DFT results

ordered Ba0.5Ca0.5Zn5 (Pmmm, No. 47) | r²SCAN | mean atoms-in-molecules (AIM) charge on Ba: 1.11 e | mean atoms-in-molecules (AIM) charge on Ca: 1.37 e | mean atoms-in-molecules (AIM) charge on Zn: -0.25 e
CuInSe4Sn (Imma, No. 74) | r2SCAN+rVV10 | mean atoms-in-molecules (AIM) charge on Cu: 0.48 e | mean atoms-in-molecules (AIM) charge on In: 1.24 e | mean atoms-in-molecules (AIM) charge on Sn: 1.35 e | mean atoms-in-molecules (AIM) charge on Se: -0.77 e
Sr2PtO4 (Cmce) | r²SCAN | mean atoms-in-molecules (AIM) charge on Sr: 1.60 e | mean atoms-in-molecules (AIM) charge on Pt: 1.54 e | mean atoms-in-molecules (AIM) charge on O: -1.18 e
Mg5SeS4 (I4/mmm) | r²SCAN | mean atoms-in-molecules (AIM) charge on Mg: 1.71 e | mean atoms-in-molecules (AIM) charge on Se: -1.68 e | mean atoms-in-molecules (AIM) charge on S: -1.71 e
CoScZr (Cm, No. 8) | r²SCAN | mean atoms-in-molecules (AIM) charge on Sc: 1.31 e | mean atoms-in-molecules (AIM) charge on Zr: 0.75 e | mean atoms-in-molecules (AIM) charge on Co: -2.06 e
Cl8Co2CsIn (R-3, No. 148) | r2SCAN+U+rVV10 | mean atoms-in-molecules (AIM) charge on Cs: 0.89 e | mean atoms-in-molecules (AIM) charge on Co: 1.23 e | mean atoms-in-molecules (AIM) charge on In: 1.76 e | mean atoms-in-molecules (AIM) charge on Cl: -0.64 e
C4H7N3O4S (P21/c, No. 14) | r2SCAN+rVV10 | mean atoms-in-molecules (AIM) charge on C: 0.70 e | mean atoms-in-molecules (AIM) charge on H: 0.38 e | mean atoms-in-molecules (AIM) charge on O: -1.39 e | mean atoms-in-molecules (AIM) charge on N: -1.32 e | mean atoms-in-molecules (AIM) charge on S: 4.02 e
PrSn3 (Pm-3m, No. 221) | r²SCAN | mean atoms-in-molecules (AIM) charge on Pr: 1.37 e | mean atoms-in-molecules (AIM) charge on Sn: -0.46 e
Ag4Au3Zn (Immm) | r²SCAN | mean atoms-in-molecules (AIM) charge on Ag: 0.10 e | mean atoms-in-molecules (AIM) charge on Au: -0.31 e | mean atoms-in-molecules (AIM) charge on Zn: 0.53 e
Hf2V4Ga3N3 (C2/c) | r²SCAN | mean atoms-in-molecules (AIM) charge on Hf: 1.73 e | mean atoms-in-molecules (AIM) charge on V: 1.14 e | mean atoms-in-molecules (AIM) charge on Ga: -0.85 e | mean atoms-in-molecules (AIM) charge on N: -1.82 e
C9H14O2 (P21, No. 4) | r2SCAN+rVV10 | mean atoms-in-molecules (AIM) charge on C: 0.17 e | mean atoms-in-molecules (AIM) charge on H: 0.06 e | mean atoms-in-molecules (AIM) charge on O: -1.21 e
HgI4K2Pb (C2/m, No. 12) | r2SCAN+rVV10 | mean atoms-in-molecules (AIM) charge on K: 0.83 e | mean atoms-in-molecules (AIM) charge on Pb: 1.03 e | mean atoms-in-molecules (AIM) charge on Hg: -0.07 e | mean atoms-in-molecules (AIM) charge on I: -0.65 e
Ag4Au2Sn3 (C2/m, No. 12) | r²SCAN | mean atoms-in-molecules (AIM) charge on Ag: -0.05 e | mean atoms-in-molecules (AIM) charge on Au: -0.71 e | mean atoms-in-molecules (AIM) charge on Sn: 0.54 e
Al4CaIr (Pmma, No. 51) | r²SCAN | mean atoms-in-molecules (AIM) charge on Ca: 1.34 e | mean atoms-in-molecules (AIM) charge on Ir: -5.26 e | mean atoms-in-molecules (AIM) charge on Al: 0.98 e
Fr2SnTeS2 (C2/m) | r2SCAN+rVV10 | mean atoms-in-molecules (AIM) charge on Fr: 0.81 e | mean atoms-in-molecules (AIM) charge on Sn: 1.32 e | mean atoms-in-molecules (AIM) charge on Te: -0.81 e | mean atoms-in-molecules (AIM) charge on S: -1.06 e
Y2Rh4GaGe3 (P-4m2) | r²SCAN | mean atoms-in-molecules (AIM) charge on Y: 1.81 e | mean atoms-in-molecules (AIM) charge on Rh: -0.96 e | mean atoms-in-molecules (AIM) charge on Ga: 0.29 e | mean atoms-in-molecules (AIM) charge on Ge: -0.02 e
Cu2GaMg (P63/mmc, No. 194) | r²SCAN | mean atoms-in-molecules (AIM) charge on Mg: 1.60 e | mean atoms-in-molecules (AIM) charge on Cu: -0.74 e | mean atoms-in-molecules (AIM) charge on Ga: -0.11 e
Cu4PtZn5 (P4/mmm, No. 123) | r²SCAN | mean atoms-in-molecules (AIM) charge on Pt: -0.73 e | mean atoms-in-molecules (AIM) charge on Cu: -0.16 e | mean atoms-in-molecules (AIM) charge on Zn: 0.28 e
MnNi3Rh4 (Pmma, No. 51) | r²SCAN | mean atoms-in-molecules (AIM) charge on Mn: 0.84 e | mean atoms-in-molecules (AIM) charge on Ni: 0.15 e | mean atoms-in-molecules (AIM) charge on Rh: -0.32 e
AuNb2Ta (Cmmm, No. 65) | r²SCAN | mean atoms-in-molecules (AIM) charge on Ta: 0.03 e | mean atoms-in-molecules (AIM) charge on Nb: 0.40 e | mean atoms-in-molecules (AIM) charge on Au: -0.84 e
Ti3Zn2Ga2 (Cmmm) | r²SCAN | mean atoms-in-molecules (AIM) charge on Ti: 1.02 e | mean atoms-in-molecules (AIM) charge on Zn: -0.61 e | mean atoms-in-molecules (AIM) charge on Ga: -0.92 e
Mo5Nb2V5 (C2/m, No. 12) | r²SCAN | mean atoms-in-molecules (AIM) charge on Nb: 0.32 e | mean atoms-in-molecules (AIM) charge on V: 0.53 e | mean atoms-in-molecules (AIM) charge on Mo: -0.66 e
Mg6PdAu3 (P21/m) | r²SCAN | mean atoms-in-molecules (AIM) charge on Mg: 1.55 e | mean atoms-in-molecules (AIM) charge on Pd: -2.58 e | mean atoms-in-molecules (AIM) charge on Au: -2.23 e
Br8CsH2V (P-1, No. 2) | r2SCAN+rVV10 | mean atoms-in-molecules (AIM) charge on Cs: 0.86 e | mean atoms-in-molecules (AIM) charge on V: 1.78 e | mean atoms-in-molecules (AIM) charge on H: 0.22 e | mean atoms-in-molecules (AIM) charge on Br: -0.38 e
MoPd12Sn3 (P4/mmm, No. 123) | r²SCAN | mean atoms-in-molecules (AIM) charge on Mo: 1.04 e | mean atoms-in-molecules (AIM) charge on Pd: -0.30 e | mean atoms-in-molecules (AIM) charge on Sn: 0.84 e
Cl2IKO2 (Cmcm, No. 63) | r2SCAN+rVV10 | mean atoms-in-molecules (AIM) charge on K: 0.87 e | mean atoms-in-molecules (AIM) charge on I: 2.44 e | mean atoms-in-molecules (AIM) charge on Cl: -0.57 e | mean atoms-in-molecules (AIM) charge on O: -1.08 e
Os3Sn7 (Im-3m) | r²SCAN | mean atoms-in-molecules (AIM) charge on Os: -1.10 e | mean atoms-in-molecules (AIM) charge on Sn: 0.47 e
Eu2Ga4NiPd (Amm2, No. 38) | r²SCAN | mean atoms-in-molecules (AIM) charge on Eu: 1.28 e | mean atoms-in-molecules (AIM) charge on Ni: -0.74 e | mean atoms-in-molecules (AIM) charge on Pd: -1.07 e | mean atoms-in-molecules (AIM) charge on Ga: -0.19 e
Ba4Cl2Ge3S9 (P63, No. 173) | r2SCAN+rVV10 | mean atoms-in-molecules (AIM) charge on Ba: 1.56 e | mean atoms-in-molecules (AIM) charge on Ge: 1.40 e | mean atoms-in-molecules (AIM) charge on S: -0.98 e | mean atoms-in-molecules (AIM) charge on Cl: -0.81 e
Ta2NbGe (Cmcm) | r²SCAN | mean atoms-in-molecules (AIM) charge on Ta: 0.39 e | mean atoms-in-molecules (AIM) charge on Nb: 0.67 e | mean atoms-in-molecules (AIM) charge on Ge: -1.45 e
Ni5Si3 (I4cm, No. 108) | r²SCAN | mean atoms-in-molecules (AIM) charge on Ni: -0.28 e | mean atoms-in-molecules (AIM) charge on Si: 0.47 e
LiTl2HgCl5 (Cmc21) | r2SCAN+rVV10 | mean atoms-in-molecules (AIM) charge on Li: 0.90 e | mean atoms-in-molecules (AIM) charge on Tl: 0.75 e | mean atoms-in-molecules (AIM) charge on Hg: 0.94 e | mean atoms-in-molecules (AIM) charge on Cl: -0.67 e